Simulation summary

## Mo₃Fe₃CH₂ (Fd3̄m), double counting: fixed, bands: r2scan, kelvin: 300
r2SCAN+DMFT at 300 K with a fixed double counting, paramagnetic results
DMFT spectral gap in the paramagnetic state: 0.0 eV
largest screened local moment along one axis from paramagnetic DMFT: 0.56 μ_B
largest instantaneous local magnetic moment along one axis from DMFT: 2.00 μ_B

## Zr₆MnRu₃Al₂O₂ (R3̄m), double counting: fixed, bands: r2scan, kelvin: 600
r2SCAN+DMFT at 600 K with a fixed double counting, paramagnetic results
DMFT spectral gap in the paramagnetic state: 0.0 eV
largest instantaneous local magnetic moment along one axis from DMFT: 2.45 μ_B

## LaCo₆Si₆ (C2/m), double counting: fixed, bands: r2scan, kelvin: 600
r2SCAN+DMFT at 600 K with a fixed double counting, paramagnetic results
DMFT spectral gap in the paramagnetic state: 0.0 eV
mass renormalisation factor within DMFT: 1.30

## FeGaAl (I4mm), double counting: fixed, bands: r2scan, kelvin: 600
r2SCAN+DMFT at 600 K with a fixed double counting, paramagnetic results
DMFT spectral gap in the paramagnetic state: 0.0 eV
largest screened local moment along one axis from paramagnetic DMFT: 0.10 μ_B
largest instantaneous local magnetic moment along one axis from DMFT: 1.66 μ_B

## CsLiFeCrV2O9 (P21/m), double counting: following, kelvin: 600
PBEsol+DMFT at 600 K, paramagnetic results
DMFT spectral gap in the paramagnetic state: 1.6 eV
largest screened local moment along one axis from paramagnetic DMFT: 4.67 μ_B
largest instantaneous local magnetic moment along one axis from DMFT: 4.71 μ_B

## Ti₃W (P2₁/m)
PBEsol+DMFT at 600 K with a fixed double counting, paramagnetic results
DMFT spectral gap in the paramagnetic state: 0.0 eV
mass renormalisation factor within DMFT: 1.17
DMFT electronic specific heat coefficient per formula unit: 17.5 mJ/(mol K²)
largest instantaneous local magnetic moment along one axis from DMFT: 1.66 μ_B
largest screened local moment along one axis from paramagnetic DMFT: 0.20 μ_B

## Hf2Ni2Si3 (Cmcm)
PBEsol+DMFT at 600 K with a fixed double counting, paramagnetic results
DMFT spectral gap in the paramagnetic state: 0.0 eV
mass renormalisation factor within DMFT: 1.11
DMFT electronic specific heat coefficient per formula unit: 6.5 mJ/(mol K²)
largest instantaneous local magnetic moment along one axis from DMFT: 0.99 μ_B
largest screened local moment along one axis from paramagnetic DMFT: 0.05 μ_B

## CoNiSi4 (R-3m)
r2SCAN+DMFT at 600 K with a fixed double counting, paramagnetic results
DMFT spectral gap in the paramagnetic state: 0.0 eV
mass renormalisation factor within DMFT: 1.00
DMFT electronic specific heat coefficient per formula unit: 2.3 mJ/(mol K²)
largest instantaneous local magnetic moment along one axis from DMFT: 1.24 μ_B
largest screened local moment along one axis from paramagnetic DMFT: 0.00 μ_B

## V₂Mn₃ (C2/m), double counting: fixed, bands: pbesol, kelvin: 600
PBEsol+DMFT at 600 K with a fixed double counting, paramagnetic results
DMFT spectral gap in the paramagnetic state: 0.0 eV
mass renormalisation factor within DMFT: 2.63
DMFT electronic specific heat coefficient per formula unit: 52.3 mJ/(mol K²)
largest screened local moment along one axis from paramagnetic DMFT: 1.49 μ_B
largest instantaneous local magnetic moment along one axis from DMFT: 2.56 μ_B

## CoPd₂Te₂ (Ibam), double counting: fixed, bands: pbesol, kelvin: 600
PBEsol+DMFT at 600 K with a fixed double counting, paramagnetic results
DMFT spectral gap in the paramagnetic state: 0.0 eV
mass renormalisation factor within DMFT: 1.20
DMFT electronic specific heat coefficient per formula unit: 5.7 mJ/(mol K²)
largest screened local moment along one axis from paramagnetic DMFT: 0.20 μ_B
largest instantaneous local magnetic moment along one axis from DMFT: 1.41 μ_B

## AcCoNi₄ (Cmmm), double counting: fixed, bands: r2scan, kelvin: 600
r2SCAN+DMFT at 600 K with a fixed double counting, paramagnetic results
DMFT spectral gap in the paramagnetic state: 0.0 eV
largest screened local moment along one axis from paramagnetic DMFT: 0.68 μ_B
largest instantaneous local magnetic moment along one axis from DMFT: 1.51 μ_B

## FeCoAl (P3m1)
r2SCAN+DMFT at 600 K with a fixed double counting, paramagnetic results
DMFT spectral gap in the paramagnetic state: 0.0 eV
largest instantaneous local magnetic moment along one axis from DMFT: 2.67 μ_B
largest screened local moment along one axis from paramagnetic DMFT: 2.40 μ_B

## LiCo₄Mn₅Si₁₀N₂₀ (I4̄), double counting: following, kelvin: 600
r2SCAN+DMFT at 600 K, paramagnetic results
DMFT spectral gap in the paramagnetic state: 0.0 eV
largest screened local moment along one axis from paramagnetic DMFT: 4.55 μ_B
largest instantaneous local magnetic moment along one axis from DMFT: 4.60 μ_B

## La₅Fe₂Nb₂Si₂N₇ (I4/mmm), double counting: fixed, bands: r2scan, kelvin: 600
r2SCAN+DMFT at 600 K with a fixed double counting, paramagnetic results
DMFT spectral gap in the paramagnetic state: 0.0 eV
largest screened local moment along one axis from paramagnetic DMFT: 0.90 μ_B
largest instantaneous local magnetic moment along one axis from DMFT: 1.94 μ_B

## V₄MnFe₂ (C2/m), double counting: fixed, bands: r2scan, kelvin: 600
r2SCAN+DMFT at 600 K with a fixed double counting, paramagnetic results
DMFT spectral gap in the paramagnetic state: 0.0 eV
largest screened local moment along one axis from paramagnetic DMFT: 0.79 μ_B
largest instantaneous local magnetic moment along one axis from DMFT: 2.17 μ_B

## Hf3Nb2Fe5Sb5 (Imm2), double counting: fixed, bands: r2scan, kelvin: 600
r2SCAN+DMFT at 600 K with a fixed double counting, paramagnetic results
DMFT spectral gap in the paramagnetic state: 0.0 eV
largest screened local moment along one axis from paramagnetic DMFT: 0.63 μ_B
largest instantaneous local magnetic moment along one axis from DMFT: 1.74 μ_B

## Fe7Co8In (Pm-3m), double counting: fixed, bands: r2scan, kelvin: 600
r2SCAN+DMFT at 600 K with a fixed double counting, paramagnetic results
DMFT spectral gap in the paramagnetic state: 0.0 eV
largest screened local moment along one axis from paramagnetic DMFT: 2.48 μ_B
largest instantaneous local magnetic moment along one axis from DMFT: 2.72 μ_B

## MnFe₂Ge₂ (Pmma)
r2SCAN+DMFT at 600 K with a fixed double counting, paramagnetic results
DMFT spectral gap in the paramagnetic state: 0.0 eV
largest instantaneous local magnetic moment along one axis from DMFT: 3.28 μ_B
largest screened local moment along one axis from paramagnetic DMFT: 2.99 μ_B

## Nb3Mn3ZnSi2 (Pnma)
r2SCAN+DMFT at 600 K with a fixed double counting, paramagnetic results
DMFT spectral gap in the paramagnetic state: 0.0 eV
largest instantaneous local magnetic moment along one axis from DMFT: 2.73 μ_B
largest screened local moment along one axis from paramagnetic DMFT: 2.11 μ_B

## Nb₂Mn₃Si (P6₃/mmc), double counting: fixed, bands: pbesol, kelvin: 600
PBEsol+DMFT at 600 K with a fixed double counting, paramagnetic results
DMFT spectral gap in the paramagnetic state: 0.0 eV
mass renormalisation factor within DMFT: 2.35
DMFT electronic specific heat coefficient per formula unit: 69.9 mJ/(mol K²)
largest screened local moment along one axis from paramagnetic DMFT: 1.16 μ_B
largest instantaneous local magnetic moment along one axis from DMFT: 2.29 μ_B

## ScNi₃B (Pm3̄m), double counting: fixed, bands: r2scan, kelvin: 600
r2SCAN+DMFT at 600 K with a fixed double counting, paramagnetic results
DMFT spectral gap in the paramagnetic state: 0.0 eV
mass renormalisation factor within DMFT: 1.23
DMFT electronic specific heat coefficient per formula unit: 8.4 mJ/(mol K²)
largest screened local moment along one axis from paramagnetic DMFT: 0.08 μ_B
largest instantaneous local magnetic moment along one axis from DMFT: 1.00 μ_B

## Ti₆Fe₇Zn₅ (P3̄m1), double counting: fixed, bands: r2scan, kelvin: 600
r2SCAN+DMFT at 600 K with a fixed double counting, paramagnetic results
DMFT spectral gap in the paramagnetic state: 0.0 eV
largest screened local moment along one axis from paramagnetic DMFT: 0.71 μ_B
largest instantaneous local magnetic moment along one axis from DMFT: 1.92 μ_B

## MnNi3Al4 (R-3m), double counting: fixed, bands: pbesol, kelvin: 600
PBEsol+DMFT at 600 K with a fixed double counting, paramagnetic results
DMFT spectral gap in the paramagnetic state: 0.0 eV
largest screened local moment along one axis from paramagnetic DMFT: 3.47 μ_B
largest instantaneous local magnetic moment along one axis from DMFT: 3.64 μ_B

## CuMn5S8 (F-43m)
PBEsol+DMFT at 600 K with a fixed double counting, paramagnetic results
DMFT spectral gap in the paramagnetic state: 0.0 eV
largest instantaneous local magnetic moment along one axis from DMFT: 4.26 μ_B
long-time local moment from DMFT: 4.17 μ_B